Simulation summary

* NiRh2 [P-3m1]: PET-OMat-S (machine-learned potential) elastic stiffness constant C44 108.5 GPa, Poisson's ratio ν_H in the Hill approximation 0.271, polycrystalline longitudinal sound velocity 5.862 km/s, speed of sound (shear waves, polycrystal) 3.287 km/s, Debye temperature from elastic constants 461.8 K
* Zn3CdSe3Te [R3m]: PET-MAD-S 1.6 (machine-learned potential) elastic stiffness constant C44 20.79 GPa, Poisson's ratio ν_H in the Hill approximation 0.303, polycrystalline longitudinal sound velocity 3.947 km/s, speed of sound (shear waves, polycrystal) 2.097 km/s, Debye temperature from elastic constants 236.7 K
* AlGaIn3As5 [R3m]: PET-MAD-S 1.6 (machine-learned potential) elastic stiffness constant C44 26.96 GPa, Poisson's ratio ν_H in the Hill approximation 0.285, H_V (empirical estimate) 4.512 GPa, polycrystalline longitudinal sound velocity 4.384 km/s, speed of sound (shear waves, polycrystal) 2.403 km/s, Debye temperature from elastic constants 268.6 K
* Sc5Sb3S [P6_3/mcm]: PET-OMAD-S (machine-learned potential) elastic stiffness constant C44 45.31 GPa, Poisson's ratio ν_H in the Hill approximation 0.236, polycrystalline longitudinal sound velocity 5.160 km/s, speed of sound (shear waves, polycrystal) 3.031 km/s, Debye temperature from elastic constants 365.0 K
* SnAg2BeTe4 [I-42m]: PET-OMat-S (machine-learned potential) elastic stiffness constant C44 20.99 GPa, highest phonon frequency at q = 0 for the cell used in the calculation 432.5 cm⁻¹, Poisson's ratio ν_H in the Hill approximation 0.331, polycrystalline longitudinal sound velocity 3.296 km/s, speed of sound (shear waves, polycrystal) 1.656 km/s, Debye temperature from elastic constants 176.0 K
* CsKTl2Pb2 [P4mm]: SevenNet-0 (machine-learned potential) elastic stiffness constant C44 3.35 GPa, Poisson's ratio ν_H in the Hill approximation 0.330, polycrystalline longitudinal sound velocity 1.259 km/s, speed of sound (shear waves, polycrystal) 0.634 km/s, Debye temperature from elastic constants 60.24 K
* Rb2MnI4 [I4/mmm]: LDA (remark: not the ground state) elastic stiffness constant C44 2.02 GPa, highest spin moment of any atom 4.145 Bohr magnetons, Poisson's ratio ν_H in the Hill approximation 0.360, polycrystalline longitudinal sound velocity 2.367 km/s, speed of sound (shear waves, polycrystal) 1.107 km/s, Debye temperature from elastic constants 109.7 K
* LuGaSe2 [R-3m]: PBEsol elastic stiffness constant C44 38.25 GPa, Poisson's ratio ν_H in the Hill approximation 0.221, polycrystalline longitudinal sound velocity 3.518 km/s, speed of sound (shear waves, polycrystal) 2.106 km/s, Debye temperature from elastic constants 239.4 K
* chalcopyrite magnesium silicon diphosphide: r²SCAN elastic stiffness constant C44 57.46 GPa, Poisson's ratio ν_H in the Hill approximation 0.293, polycrystalline longitudinal sound velocity 7.580 km/s, speed of sound (shear waves, polycrystal) 4.101 km/s, Debye temperature from elastic constants 495.7 K
* Ir2Cu3Al3 [P3m1]: PET-OMAD-S (machine-learned potential) elastic stiffness constant C44 18.72 GPa, Poisson's ratio ν_H in the Hill approximation 0.411, polycrystalline longitudinal sound velocity 4.398 km/s, speed of sound (shear waves, polycrystal) 1.705 km/s, Debye temperature from elastic constants 238.1 K
* CuRu3Ta8 [P4/mmm]: MACE-MPA-0 (machine-learned potential) elastic stiffness constant C44 90.16 GPa, Poisson's ratio ν_H in the Hill approximation 0.375
* CuCo2Hf4 [R-3m]: MACE-MPA-0 (machine-learned potential) elastic stiffness constant C44 56.65 GPa, Poisson's ratio ν_H in the Hill approximation 0.346, polycrystalline longitudinal sound velocity 3.853 km/s, speed of sound (shear waves, polycrystal) 1.871 km/s, Debye temperature from elastic constants 240.2 K
* HgCdSe2 [P4/mmm]: MACE-MPA-0 (machine-learned potential) elastic stiffness constant C44 19.67 GPa, Poisson's ratio ν_H in the Hill approximation 0.324, polycrystalline longitudinal sound velocity 3.161 km/s, speed of sound (shear waves, polycrystal) 1.611 km/s, Debye temperature from elastic constants 185.7 K
* NiGaSn [F-43m]: PBEsol elastic stiffness constant C44 42.88 GPa, Poisson's ratio ν_H in the Hill approximation 0.319, polycrystalline longitudinal sound velocity 4.481 km/s, speed of sound (shear waves, polycrystal) 2.313 km/s, Debye temperature from elastic constants 299.4 K
* Ru2EuSiP [I4mm]: PET-OMat-S (machine-learned potential) elastic stiffness constant C44 75.45 GPa, Poisson's ratio ν_H in the Hill approximation 0.201, polycrystalline longitudinal sound velocity 5.126 km/s, speed of sound (shear waves, polycrystal) 3.135 km/s, Debye temperature from elastic constants 399.7 K
* ZnLi2Au [F-43m]: PET-OMat-S (machine-learned potential) elastic stiffness constant C44 37.83 GPa, Poisson's ratio ν_H in the Hill approximation 0.366
* Ni2VZrSi4 [P4mm]: PET-OMat-S (machine-learned potential) elastic stiffness constant C44 116.6 GPa, Poisson's ratio ν_H in the Hill approximation 0.250, polycrystalline longitudinal sound velocity 6.846 km/s, speed of sound (shear waves, polycrystal) 3.952 km/s, Debye temperature from elastic constants 544.2 K
* BaGa2SiN4 [I-42m]: PET-MAD-S 1.6 (machine-learned potential) elastic stiffness constant C44 84.42 GPa, Poisson's ratio ν_H in the Hill approximation 0.299, polycrystalline longitudinal sound velocity 6.373 km/s, speed of sound (shear waves, polycrystal) 3.410 km/s, Debye temperature from elastic constants 483.1 K
* InRh6Ir [P4/mmm]: PBEsol elastic stiffness constant C44 148.4 GPa, Poisson's ratio ν_H in the Hill approximation 0.280, polycrystalline longitudinal sound velocity 5.721 km/s, speed of sound (shear waves, polycrystal) 3.161 km/s, Debye temperature from elastic constants 432.7 K
* Zn2Cd2S3Te [R3m]: SG4 elastic stiffness constant C44 12.00 GPa, Poisson's ratio ν_H in the Hill approximation 0.366, polycrystalline longitudinal sound velocity 4.020 km/s, speed of sound (shear waves, polycrystal) 1.848 km/s, Debye temperature from elastic constants 215.3 K
* In2Rh [Fm-3m]: LDA elastic stiffness constant C44 32.90 GPa, Poisson's ratio ν_H in the Hill approximation 0.375, polycrystalline longitudinal sound velocity 4.198 km/s, speed of sound (shear waves, polycrystal) 1.877 km/s, Debye temperature from elastic constants 231.9 K
* Al3Ga2NiSc3 [P-62m]: PET-OMat-S (machine-learned potential) elastic stiffness constant C44 91.82 GPa, Poisson's ratio ν_H in the Hill approximation 0.204, polycrystalline longitudinal sound velocity 6.457 km/s, speed of sound (shear waves, polycrystal) 3.936 km/s, Debye temperature from elastic constants 500.5 K
* B2 LaIn: optB88-vdW elastic stiffness constant C44 35.51 GPa, Poisson's ratio ν_H in the Hill approximation 0.335, polycrystalline longitudinal sound velocity 3.369 km/s, speed of sound (shear waves, polycrystal) 1.680 km/s, Debye temperature from elastic constants 178.6 K
* Sr2Ag2PBi [P3m1]: PET-MAD-S 1.6 (machine-learned potential) elastic stiffness constant C44 25.71 GPa, Poisson's ratio ν_H in the Hill approximation 0.245, polycrystalline longitudinal sound velocity 3.542 km/s, speed of sound (shear waves, polycrystal) 2.058 km/s, Debye temperature from elastic constants 227.2 K
* Ta2Nb2CrN5 [I4mm]: MACE-MPA-0 (machine-learned potential) (remark: not the ground state) elastic stiffness constant C44 42.03 GPa, Poisson's ratio ν_H in the Hill approximation 0.372, polycrystalline longitudinal sound velocity 6.118 km/s, speed of sound (shear waves, polycrystal) 2.759 km/s, Debye temperature from elastic constants 421.6 K
* Rb5RhTeO2 [P4/mmm]: r²SCAN elastic stiffness constant C44 8.38 GPa, highest spin moment of any atom 1.387 Bohr magnetons, Poisson's ratio ν_H in the Hill approximation 0.291, polycrystalline longitudinal sound velocity 3.087 km/s, speed of sound (shear waves, polycrystal) 1.676 km/s, Debye temperature from elastic constants 171.9 K
* NiCo4RhIr2 [P4/mmm]: r²SCAN (remark: doubtful) elastic stiffness constant C44 146.8 GPa, μ_orb of the most magnetic element 0.095 Bohr magnetons, Poisson's ratio ν_H in the Hill approximation 0.306, polycrystalline longitudinal sound velocity 5.307 km/s, speed of sound (shear waves, polycrystal) 2.807 km/s, Debye temperature from elastic constants 403.8 K
* InZn2LiO4 [I-42m]: MACE-MPA-0 (machine-learned potential) elastic stiffness constant C44 53.51 GPa, Poisson's ratio ν_H in the Hill approximation 0.334
* Ti2Ge5C7 [R3m]: PET-OMat-S+D3(BJ) (machine-learned potential) elastic stiffness constant C44 59.30 GPa, Poisson's ratio ν_H in the Hill approximation 0.270, polycrystalline longitudinal sound velocity 7.418 km/s, speed of sound (shear waves, polycrystal) 4.165 km/s, Debye temperature from elastic constants 597.9 K
* Cu2AuAl [P4/mmm], on the lattice of Pd2AuAl: PBEsol elastic stiffness constant C44 50.73 GPa
* GaHg2AgTe4 [I-42m]: BEEF-vdW elastic stiffness constant C44 17.46 GPa, Poisson's ratio ν_H in the Hill approximation 0.331, polycrystalline longitudinal sound velocity 2.756 km/s, speed of sound (shear waves, polycrystal) 1.386 km/s, Debye temperature from elastic constants 141.0 K
* MnPdCoFe3 [P3m1]: PBEsol elastic stiffness constant C44 68.83 GPa, Poisson's ratio ν_H in the Hill approximation 0.304, polycrystalline longitudinal sound velocity 5.117 km/s, speed of sound (shear waves, polycrystal) 2.718 km/s, Debye temperature from elastic constants 395.8 K